Computed values

Task: estimate the r2SCAN, quasi-harmonic to first order, at constant pressure, with the electrons' part, if any result for Co2TiSi [Fm-3m].
Answer: heat capacity at constant pressure at 300 K (r2SCAN) 89.6 J/(mol K)